DFT results

ZnIrSbO₆ in #102 / r2SCAN / largest phonon frequency in the Brillouin zone 779 cm^-1 / mean phonon frequency 385 cm^-1 / first-moment Debye temperature 739 K / largest phonon band gap 64 cm^-1 / vibrational zero-point energy 71.6 meV per atom / isochoric specific heat capacity (298 K) 0.348 J/(g K)
V2C in P-3m1 / r2SCAN / largest phonon frequency in the Brillouin zone 734 cm^-1 / mean phonon frequency 406 cm^-1 / first-moment Debye temperature 778 K / largest phonon band gap 227 cm^-1 / vibrational zero-point energy 75.4 meV per atom / isochoric specific heat capacity (298 K) 0.475 J/(g K) [expt.: V2C (phase not stated): Debye temperature 490 K (calorimetric, low-temperature specific heat)]
GeSb4Se7 in P-3m1 / r2SCAN+rVV10 (remark: has imaginary modes; may be too low, without LO-TO splitting) / largest phonon frequency in the Brillouin zone 212 cm^-1
Zn2TeSe in R3m / r2SCAN+rVV10 / largest phonon frequency in the Brillouin zone 238 cm^-1 / highest longitudinal-optic mode frequency at the Brillouin zone centre 238 cm^-1 / mean phonon frequency 140 cm^-1 / first-moment Debye temperature 269 K / largest phonon band gap 0 cm^-1 / vibrational zero-point energy 26.1 meV per atom
elpasolite Cs₂NaScF₆ / r2SCAN / largest phonon frequency in the Brillouin zone 514 cm^-1 / highest longitudinal-optic mode frequency at the Brillouin zone centre 514 cm^-1 / mean phonon frequency 208 cm^-1 / first-moment Debye temperature 398 K / largest phonon band gap 73 cm^-1 / vibrational zero-point energy 38.6 meV per atom
BaSi₇P₁₀ in #1 / r2SCAN / largest phonon frequency in the Brillouin zone 538 cm^-1 / highest longitudinal-optic mode frequency at the Brillouin zone centre 535 cm^-1 / mean phonon frequency 302 cm^-1 / first-moment Debye temperature 579 K / largest phonon band gap 27 cm^-1 / vibrational zero-point energy 56.1 meV per atom
LuOBr (lutetium oxybromide) in #129 / r2SCAN+rVV10 / largest phonon frequency in the Brillouin zone 653 cm^-1 / highest longitudinal-optic mode frequency at the Brillouin zone centre 599 cm^-1 / mean phonon frequency 238 cm^-1 / first-moment Debye temperature 457 K / largest phonon band gap 169 cm^-1 / vibrational zero-point energy 44.3 meV per atom
Ca₂MnWN₄ in #31 / r2SCAN / largest phonon frequency in the Brillouin zone 891 cm^-1 / highest longitudinal-optic mode frequency at the Brillouin zone centre 891 cm^-1 / mean phonon frequency 354 cm^-1 / first-moment Debye temperature 679 K / largest phonon band gap 135 cm^-1 / vibrational zero-point energy 65.9 meV per atom